Simulation summary

With r2SCAN meta-GGA, we obtain for tetragonal HfGeS (space group I4/mmm) an imaginary part of the dielectric constant due to interband transitions at 3 eV of 14 and an imaginary part of the dielectric constant due to interband transitions at 5 eV of 12.

With r2SCAN meta-GGA, we obtain for CaPdPtGa2 (space group P4/nmm) an imaginary part of the dielectric constant due to interband transitions at 3 eV of 6.3 and an imaginary part of the dielectric constant due to interband transitions at 5 eV of 6.0.

With r2SCAN meta-GGA, we obtain for tetragonal LaYPd5Si2 (space group P4/mmm) an imaginary part of the dielectric constant due to interband transitions at 0.5 eV of 39, an imaginary part of the dielectric constant due to interband transitions at 0.75 eV of 48, an imaginary part of the dielectric constant due to interband transitions at 1 eV of 30, an imaginary part of the dielectric constant due to interband transitions at 1.25 eV of 25, an imaginary part of the dielectric constant due to interband transitions at 1.5 eV of 29 and an imaginary part of the dielectric constant due to interband transitions at 2 eV of 28.

With r2SCAN meta-GGA, we obtain for tetragonal FePt4Au (space group P4/mmm) an imaginary part of the dielectric constant due to interband transitions at 0.5 eV of 63, an imaginary part of the dielectric constant due to interband transitions at 0.75 eV of 57, an imaginary part of the dielectric constant due to interband transitions at 1 eV of 46, an imaginary part of the dielectric constant due to interband transitions at 1.25 eV of 38, an imaginary part of the dielectric constant due to interband transitions at 1.5 eV of 34 and an imaginary part of the dielectric constant due to interband transitions at 2 eV of 23.

With r2SCAN meta-GGA, we obtain for orthorhombic Hf2ZrGe (space group Cmcm) an imaginary part of the dielectric constant due to interband transitions at 0.5 eV of 34, an imaginary part of the dielectric constant due to interband transitions at 0.75 eV of 25, an imaginary part of the dielectric constant due to interband transitions at 1 eV of 24, an imaginary part of the dielectric constant due to interband transitions at 1.25 eV of 26, an imaginary part of the dielectric constant due to interband transitions at 1.5 eV of 26 and an imaginary part of the dielectric constant due to interband transitions at 2 eV of 23.

Calculations on monoclinic Ti3Ni7P4 (space group C2/m) with r2SCAN meta-GGA yield an imaginary part of the dielectric constant due to interband transitions at 0.5 eV of 53, an imaginary part of the dielectric constant due to interband transitions at 0.75 eV of 40, an imaginary part of the dielectric constant due to interband transitions at 1 eV of 37, an imaginary part of the dielectric constant due to interband transitions at 1.25 eV of 28, an imaginary part of the dielectric constant due to interband transitions at 1.5 eV of 25 and an imaginary part of the dielectric constant due to interband transitions at 2 eV of 23.

With r2SCAN meta-GGA, we obtain for rhombohedral Pd3Zn2Al2 (space group R-3m) an imaginary part of the dielectric constant due to interband transitions at 0.5 eV of 32, an imaginary part of the dielectric constant due to interband transitions at 0.75 eV of 20, an imaginary part of the dielectric constant due to interband transitions at 1 eV of 24, an imaginary part of the dielectric constant due to interband transitions at 1.25 eV of 43, an imaginary part of the dielectric constant due to interband transitions at 1.5 eV of 28 and an imaginary part of the dielectric constant due to interband transitions at 2 eV of 11.

With r2SCAN meta-GGA, we obtain for Cu2AuGeSe4 (space group I-42m) an imaginary part of the dielectric constant due to interband transitions at 0.5 eV of 18, an imaginary part of the dielectric constant due to interband transitions at 0.75 eV of 11, an imaginary part of the dielectric constant due to interband transitions at 1 eV of 5.4, an imaginary part of the dielectric constant due to interband transitions at 1.25 eV of 3.4, an imaginary part of the dielectric constant due to interband transitions at 1.5 eV of 5.1 and an imaginary part of the dielectric constant due to interband transitions at 2 eV of 5.6.

With r2SCAN meta-GGA, we obtain for orthorhombic LaRuGa4 (space group Cmcm) an imaginary part of the dielectric constant due to interband transitions at 0.5 eV of 81, an imaginary part of the dielectric constant due to interband transitions at 0.75 eV of 62, an imaginary part of the dielectric constant due to interband transitions at 1 eV of 42, an imaginary part of the dielectric constant due to interband transitions at 1.25 eV of 32, an imaginary part of the dielectric constant due to interband transitions at 1.5 eV of 28 and an imaginary part of the dielectric constant due to interband transitions at 2 eV of 23.

With r²SCAN+rVV10, we obtain for tetragonal Te3Se (space group P4/mmm) an imaginary part of the dielectric constant due to interband transitions at 3 eV of 0.51 and an imaginary part of the dielectric constant due to interband transitions at 5 eV of 0.20.

With r2SCAN meta-GGA, we obtain for tetragonal Pd12GaBi3 (space group P4/mmm) an imaginary part of the dielectric constant due to interband transitions at 3 eV of 12 and an imaginary part of the dielectric constant due to interband transitions at 5 eV of 7.1.

Calculations on monoclinic La8NiGa2 (space group C2/m) with r2SCAN meta-GGA yield an imaginary part of the dielectric constant due to interband transitions at 3 eV of 12 and an imaginary part of the dielectric constant due to interband transitions at 5 eV of 4.8.

Calculations on tetragonal HfZr3Pt2 (space group P4mm) with r2SCAN meta-GGA yield an imaginary part of the dielectric constant due to interband transitions at 3 eV of 15 and an imaginary part of the dielectric constant due to interband transitions at 5 eV of 15.

Calculations on orthorhombic Y2Ag3Sn (space group Fmmm) with r2SCAN meta-GGA yield an imaginary part of the dielectric constant due to interband transitions at 0.5 eV of 93, an imaginary part of the dielectric constant due to interband transitions at 0.75 eV of 46, an imaginary part of the dielectric constant due to interband transitions at 1 eV of 28, an imaginary part of the dielectric constant due to interband transitions at 1.25 eV of 20, an imaginary part of the dielectric constant due to interband transitions at 1.5 eV of 18 and an imaginary part of the dielectric constant due to interband transitions at 2 eV of 11.

Calculations on TiVMn2 (space group P4/mmm) with r2SCAN meta-GGA yield an imaginary part of the dielectric constant due to interband transitions at 3 eV of 18 and an imaginary part of the dielectric constant due to interband transitions at 5 eV of 11.

Calculations on LaMg6Zn6 (space group Immm) with r2SCAN meta-GGA yield an imaginary part of the dielectric constant due to interband transitions at 3 eV of 12 and an imaginary part of the dielectric constant due to interband transitions at 5 eV of 3.2.

Calculations on NbPt4 (space group Imma) with r2SCAN meta-GGA yield an imaginary part of the dielectric constant due to interband transitions at 3 eV of 29 and an imaginary part of the dielectric constant due to interband transitions at 5 eV of 8.2.

With r2SCAN meta-GGA, we obtain for Ca3Cu2Zn3 (space group Cmcm) an imaginary part of the dielectric constant due to interband transitions at 3 eV of 5.2 and an imaginary part of the dielectric constant due to interband transitions at 5 eV of 3.2.

Calculations on HfSn2 (space group Fddd) with r2SCAN meta-GGA yield an imaginary part of the dielectric constant due to interband transitions at 3 eV of 21 and an imaginary part of the dielectric constant due to interband transitions at 5 eV of 13.

Calculations on tetragonal Ni9Sn2Sb (space group P4/mmm) with r2SCAN meta-GGA yield an imaginary part of the dielectric constant due to interband transitions at 3 eV of 8.6 and an imaginary part of the dielectric constant due to interband transitions at 5 eV of 9.0.

With r2SCAN meta-GGA, we obtain for monoclinic La2PdZn (space group P21/m) an imaginary part of the dielectric constant due to interband transitions at 0.5 eV of 79, an imaginary part of the dielectric constant due to interband transitions at 0.75 eV of 56, an imaginary part of the dielectric constant due to interband transitions at 1 eV of 43, an imaginary part of the dielectric constant due to interband transitions at 1.25 eV of 32, an imaginary part of the dielectric constant due to interband transitions at 1.5 eV of 23 and an imaginary part of the dielectric constant due to interband transitions at 2 eV of 12.

With r2SCAN meta-GGA, we obtain for CoAuSb2 (space group P-3m1) an imaginary part of the dielectric constant due to interband transitions at 3 eV of 20 and an imaginary part of the dielectric constant due to interband transitions at 5 eV of 7.1.

With r2SCAN meta-GGA, we obtain for NaPt5Ge2 (space group Immm) an imaginary part of the dielectric constant due to interband transitions at 3 eV of 12 and an imaginary part of the dielectric constant due to interband transitions at 5 eV of 5.5.

Calculations on tetragonal Sr2PtZn4Ga3 (space group P-4m2) with r2SCAN meta-GGA yield an imaginary part of the dielectric constant due to interband transitions at 3 eV of 8.2 and an imaginary part of the dielectric constant due to interband transitions at 5 eV of 5.2.